Calculated properties

We ran r2SCAN+rVV10 on Rb<sub>4</sub>PuO<sub>4</sub> (C2/m) and found that its electrons outside the atoms per formula unit is 0.22. We ran r2SCAN meta-GGA on LaHfCu (P4/nmm) and found that its electrons outside the atoms per formula unit is 0.07. We ran r2SCAN meta-GGA on La<sub>6</sub>Cu<sub>2</sub>C (P2<sub>1</sub>/c) and found that its electrons outside the atoms per formula unit is 0.16. When Rb5OBr (C2/c) is calculated with r2SCAN+rVV10, the electrons outside the atoms per formula unit is 0.27. We ran r2SCAN meta-GGA on Sc<sub>2</sub>Ni (Fd-3m) and found that its electrons outside the atoms per formula unit is 0.39. We ran r2SCAN meta-GGA on CaLa2YRu (P4/mmm) and found that its electrons outside the atoms per formula unit is 0.16. When Ba6Rh2Au (P-31m) is calculated with r2SCAN meta-GGA, the electrons outside the atoms per formula unit is 0.09. When LaY2Mg (Immm) is calculated with r2SCAN meta-GGA, the electrons outside the atoms per formula unit is 0.07.